[r2SCAN meta-GGA] Eu₂SiS₄ (#11): shear modulus of elasticity = 18.3 GPa, elastic modulus = 47.5 GPa, Poisson coefficient = 0.30, density = 4.61 g/cc, bulk modulus (K) = 39.2 GPa, universal elastic anisotropy (AU) = 2.3; vs lab value: density 4.563 g/cm³ (monoclinic, 100 K, calculated from X-ray cell)
[r2SCAN meta-GGA] Ho10Mn13C18 (I-43m): shear modulus of elasticity = 102 GPa, elastic modulus = 248 GPa, Poisson coefficient = 0.22, density = 8.30 g/cc, bulk modulus (K) = 148 GPa, universal elastic anisotropy (AU) = 0.15
[r2SCAN meta-GGA] CrMoY₂Si₂C (#8): shear modulus of elasticity = 79.9 GPa, elastic modulus = 198 GPa, Poisson coefficient = 0.24, density = 5.54 g/cc, bulk modulus (K) = 124 GPa, universal elastic anisotropy (AU) = 0.38
[r²SCAN+rVV10] MoCu₂S₄ (#111): shear modulus of elasticity = 19.5 GPa, elastic modulus = 48.3 GPa, Poisson coefficient = 0.24, density = 3.93 g/cc, bulk modulus (K) = 23.5 GPa, universal elastic anisotropy (AU) = 3.8
[r2SCAN meta-GGA] Nb₄CTe₅ (#12): shear modulus of elasticity = 35.6 GPa, elastic modulus = 85.1 GPa, Poisson coefficient = 0.20, density = 7.34 g/cc, bulk modulus (K) = 41.8 GPa, universal elastic anisotropy (AU) = 0.64
[r²SCAN+rVV10] Sc₂Ba₂Sb₂S (#139): shear modulus of elasticity = 25.6 GPa, elastic modulus = 64.5 GPa, Poisson coefficient = 0.26, density = 5.03 g/cc, bulk modulus (K) = 43.2 GPa, universal elastic anisotropy (AU) = 1.4
[r2SCAN meta-GGA] Be₂Ta₃ (#127): shear modulus of elasticity = 115 GPa
[r2SCAN meta-GGA] MoMg₂B₆ (#191): shear modulus of elasticity = 187 GPa, elastic modulus = 427 GPa, Poisson coefficient = 0.14, density = 4.28 g/cc, bulk modulus (K) = 195 GPa, universal elastic anisotropy (AU) = 0.26
[r2SCAN meta-GGA] MgRuF6 (R-3): shear modulus of elasticity = 29.9 GPa, elastic modulus = 66.6 GPa, Poisson coefficient = 0.11, density = 3.97 g/cc, bulk modulus (K) = 24.4 GPa, universal elastic anisotropy (AU) = 3.0
[r2SCAN meta-GGA] SnAgCa (#62): shear modulus of elasticity = 30 GPa, elastic modulus = 76 GPa
[r2SCAN meta-GGA] VTaCu₆Se₈ (#115): shear modulus of elasticity = 24.1 GPa, elastic modulus = 59.8 GPa, Poisson coefficient = 0.24, density = 5.82 g/cc, bulk modulus (K) = 38.9 GPa, universal elastic anisotropy (AU) = 0.22
[r2SCAN meta-GGA] AuPt₄La₅ (#71): shear modulus of elasticity = 28.0 GPa, elastic modulus = 74.6 GPa, Poisson coefficient = 0.33, density = 10 g/cc, bulk modulus (K) = 74.8 GPa, universal elastic anisotropy (AU) = 0.89